Crystal	Symmetry	System	lab value	Method	Remark	Result
cubic Y2O3	Ia-3	N on O's site next to a vacancy of Y	-	hybrid DFT (HSE06)	-	metastable E(2-/-) - E_VBM 3.45 eV; metastable E_CBM - E(2-/-) 2.21 eV; metastable E(3-/2-) - E_VBM 2.87 eV; metastable E_CBM - E(3-/2-) 2.79 eV
rhombohedral Cr2GaO6Sc	R3, #146	-	-	r2SCAN+U	-	depth of the opposite-spin VBM below the overall VBM 1.35 eV; onset of opposite-spin states above the bottom of the conduction band 0.52 eV
Ca2YAu2	P4/mbm	-	-	DFT (r2SCAN)	-	elastic modulus c11 86.3 GPa; elastic modulus c12 44.2 GPa; elastic modulus c13 43.7 GPa; elastic modulus c33 64.9 GPa; elastic modulus c44 28.4 GPa; elastic modulus c66 23.9 GPa
tetragonal FeO6Ra2W	I4/mmm, #139	-	-	r2SCAN+U	-	distance to the convex hull 0.0 meV atom⁻¹; ρ_calc 9.17 g/cc
SrLaIn4	Imm2	-	-	DFT (r2SCAN)	-	G 23.8 GPa; Young's modulus 61.3 GPa; negative ratio of transverse to axial strain 0.29; ρ_calc 6.52 g/cc; K 47.6 GPa; universal anisotropic index 0.75
interface of GaAsSb (68.75% Sb) with AlGaSb (18.75% Al) grown on AlAs0.125Sb0.875(110)	-	-	-	HSE06+SOC	-	conduction band offset ΔEc (positive if lower in GaAs0.3125Sb0.6875) 0.604 eV; valence band offset ΔEv (positive if lower in Al0.1875Ga0.8125Sb) 0.003 eV; calculated band gap Eg of GaAs0.3125Sb0.6875 0.202 eV; calculated band gap Eg of Al0.1875Ga0.8125Sb 0.809 eV
monoclinic MnSe4Zr	P2/m, #10	-	-	r2SCAN+rVV10	-	largest magnetic moment from the spin density integrated over an atomic sphere 3.28 μ_B
Hf2NbNi4Ge4	Immm	-	-	hybrid DFT (HSE06)	-	formation energy per atom -0.64 eV per atom
triclinic AlBa2Cu2F12	P-1, #2	-	-	DFT (r2SCAN)	-	elastic modulus c24 0.3 GPa; elastic modulus c25 0.6 GPa; elastic modulus c26 -3.4 GPa; elastic modulus c34 -2.6 GPa; elastic modulus c35 -4.2 GPa; elastic modulus c36 -3.4 GPa
natrolite (Na2Al2Si3O10·2H2O)	-	-	-	r2SCAN+SOC	-	spin splitting ΔEVB 0.00 meV; CB spin splitting 0.00 meV
zincblende magnesium selenide	-	+2.4% biaxial strain in the (001) plane, other dimensions held	unstrained MgSe (zinc blende, F-43m): band gap = 4.05 eV (300 K)	HSE12	-	calculated smallest direct gap 3.682 eV
P-1 HfZrO4(101) [baddeleyite (-101)] on P63/mmc BN(0001)	-	-	-	r2SCAN+rVV10 with HSE06 band edges	-	valence band offset ΔEv (positive if lower in BN) -1.16 eV; conduction band offset ΔEc (positive if lower in BN) -1.31 eV
orthorhombic Mn5MoV6	Immm, #71	-	-	DFT (r2SCAN)	-	net magnetic moment μ 0.10 Bohr magnetons per atom
BaCa3Pd	Pm-3m	-	-	DFT (r2SCAN)	-	isotropic aggregate VP 3.536 km s⁻¹; polycrystalline transverse sound velocity 1.903 km s⁻¹; θD from the mean sound velocity 186.5 K
orthorhombic AmLa3O7	Cmcm, #63	-	-	DFT (r2SCAN)	-	effective mass of electrons along the crystallographic c axis 3.7 m0
orthorhombic AlCa2F7	Pnma, #62	holes in the valence band	-	r2SCAN+SOC	The holes are so heavy that they may hop rather than move in bands, which the calculation assumes	S at carrier concentration 1e+18 cm⁻³ and T = 900 K 873 μV K⁻¹; S at carrier concentration 1e+19 cm⁻³ and T = 900 K 675 μV K⁻¹; S at carrier concentration 1e+20 cm⁻³ and T = 900 K 476 μV K⁻¹; S at carrier concentration 1e+21 cm⁻³ and T = 900 K 278 μV K⁻¹
TiN(001)/LiF(110)	-	-	-	r2SCAN+rVV10 with HSE06 band edges	-	electron barrier height 4.66 eV
rhombohedral BiSiTe3	R-3, #148	-	-	r2SCAN+rVV10 and r2SCAN	-	Fröhlich coupling constant α for electrons 0.406; electron-polaron binding energy Eb 6.1 meV; polaron-renormalized electron effective mass 0.16 m0; Fröhlich polaron coupling constant for holes 0.940; E_bind of the hole polaron 15 meV; polaron-renormalised hole mass 0.79 m0
MnAlPaO5	C2/c	-	-	r2SCAN+U	-	electron mass 7° off the c-axis 44 m0
monoclinic Ca2MgNpO6	P2_1/c, #14	-	-	r2SCAN shifted to the HSE06 gap	-	threshold energy for direct absorption of 1 per micrometer 4.23 eV; calculated absorption onset relative to the band gap 0.17 eV; threshold energy for direct absorption of 10 per micrometer 5.07 eV; direct-transition absorption coefficient α(589 nm) 0.00 per μm; ideal solar cell efficiency for a 0.5 μm thick absorber with direct absorption only 0.0 %
rhombohedral Sr3V2O8 (strontium orthovanadate)	R-3m, #166	-	-	DFT (r2SCAN)	-	me* 2.21 m0
hexagonal Cu6LaSr2	P6/mmm, #191	-	-	DFT (r2SCAN)	-	volume 21.6 A^3/atom
huntite-type neodymium aluminum borate	-	-	-	DFT (r2SCAN)	-	powder SHG coefficient 1.39 pm/V; largest nonlinear optical coefficient d with fundamental and second harmonic polarised in the same direction 2.01 pm/V; Miller's delta 0.145 pm/V
trigonal Ce2Li6N6U	P-31m, #162	-	-	DFT (r2SCAN)	-	density of states at the Fermi energy 0.48 per eV per atom
Ca2Rh3Si	P63/mmc	-	-	DFT (r2SCAN)	-	nearest-neighbour bond length d(Rh–Si) 2.51 Å; nearest-neighbour spacing d(Ca–Ca) 2.86 Å
YTiSbO6	P312	-	-	DFT (r2SCAN)	-	volume 12.5 A^3/atom
tetragonal In2PbSn	I-4m2, #119	-	-	DFT-LDA	without LO-TO splitting	highest phonon wavenumber at q = 0 (without LO–TO splitting) 104 1/cm
SnP2N4	Cmm2	at 300 K	-	DFT (r2SCAN)	-	median phonon mean free path for heat conduction 270 nm; median phonon group velocity (heat-carrying modes) 3.6 km s⁻¹; median phonon lifetime (heat-carrying modes) 62 ps
Pt(110)/single-layer PtTe2 contact	-	-	-	r2SCAN+rVV10	the sheet didn't stay whole	unrelaxed work of adhesion 2.20 J m-2; interlayer spacing at the contact 2.11 Å; work function Φ of the contact 5.41 eV; sheet-induced vacuum level shift -0.666 eV
tetragonal AuFe4Pd5	P4/mmm, #123	-	-	DFT (r2SCAN)	-	electron occupation of the 3d subshell per iron atom 6.5; DOS-weighted average of E − EF over occupied Fe 3d states -3.30 eV; electron occupation of the 4d subshell per palladium atom 9.3; DOS-weighted average of E − EF over occupied Pd 4d states -3.30 eV; electron occupation of the 5d subshell per gold atom 9.7; DOS-weighted average of E − EF over occupied Au 5d states -4.40 eV
cubic Si(100) covered by C15 ZrW2(100)	-	-	-	r2SCAN+rVV10 with HSE06 band edges	this method failed a lab check: a barrier's change between two metals on one substrate	electron barrier height 0.31 eV; hole barrier height 0.81 eV
orthorhombic Ba5GaO11Ru2	Pnma, #62	Mössbauer signal from 99Ru nuclei	-	DFT (r2SCAN)	-	mean isomer shift δ with respect to metallic ruthenium -0.11 mm/s